Computed values

NaAlSe2 (P-3m1)
functional: PET-OMat-S (machine-learned potential)
volume of the unit cell: 86.49 Å³
number of formula units Z: 1

Pd2Pt2Si3Ge (Pm)
functional: LDA
unit cell volume (8 atoms): 119.1 Å³
volume per atom: 14.89 Å³